melt-quenched amorphous Si0.53B0.47OxNy (N/(N+O) = 0.46); r2SCAN with HSE06's shift (remark: a learned potential made the glass); calculated band gap energy by the Tauc method: 4.962 eV; n at 633 nm: 1.691
melt-quenched amorphous Hf0.55Sr0.25La0.2O1.65; r2SCAN with HSE06's shift (remark: a learned potential made the glass); calculated band gap energy by the Tauc method: 5.447 eV; n at 633 nm: 1.982
melt-quenched amorphous Ti0.53Nb0.37La0.1O2.135; r2SCAN with HSE06's shift (remark: a learned potential made the glass); calculated band gap energy by the Tauc method: 4.200 eV; n at 633 nm: 2.267
melt-quenched amorphous Nb0.67Hf0.33O2.335; r2SCAN with HSE06's shift (remark: a learned potential made the glass); calculated band gap energy by the Tauc method: 4.247 eV; n at 633 nm: 2.176
melt-quenched amorphous Ta0.6Si0.4O2.3; r2SCAN with HSE06's shift (remark: a learned potential made the glass); calculated band gap energy by the Tauc method: 4.889 eV; n at 633 nm: 1.854
melt-quenched amorphous Y0.47Hf0.32Sc0.21O1.66; r2SCAN with HSE06's shift (remark: a learned potential made the glass); calculated band gap energy by the Tauc method: 5.447 eV; n at 633 nm: 2.047
melt-quenched amorphous Si0.79Ca0.21OxNy (N/(N+O) = 0.56); r2SCAN with HSE06's shift (remark: a learned potential made the glass); calculated band gap energy by the Tauc method: 5.020 eV; n at 633 nm: 1.825
melt-quenched amorphous Ge40Sb21Te39; r2SCAN with HSE06's shift (remark: a learned potential made the glass; this method failed a lab check: Tauc gap, between like materials); calculated band gap energy by the Tauc method: 0.466 eV
melt-quenched amorphous B0.56Al0.23Na0.21O1.29; r2SCAN with HSE06's shift (remark: a learned potential made the glass); calculated band gap energy by the Tauc method: 6.962 eV; n at 633 nm: 1.480
melt-quenched amorphous Al0.76B0.15Si0.09O1.545; r2SCAN with HSE06's shift (remark: a learned potential made the glass); calculated band gap energy by the Tauc method: 5.993 eV; n at 633 nm: 1.632
melt-quenched amorphous Si0.61Sr0.39OxNy (N/(N+O) = 0.14); r2SCAN with HSE06's shift (remark: a learned potential made the glass); calculated band gap energy by the Tauc method: 5.341 eV; n at 633 nm: 1.678
melt-quenched amorphous La0.47Sr0.3Al0.12Si0.11O1.405; r2SCAN with HSE06's shift (remark: a learned potential made the glass); calculated band gap energy by the Tauc method: 5.228 eV; n at 633 nm: 1.904
amorphous Hf62Si38 oxynitride with 27% N; r2SCAN with HSE06's shift (remark: a learned potential made the glass); calculated band gap energy by the Tauc method: 4.190 eV; n at 633 nm: 2.059
amorphous Al55Si32Ti13 oxide; r2SCAN with HSE06's shift (remark: a learned potential made the glass); calculated band gap energy by the Tauc method: 4.522 eV; n at 633 nm: 1.676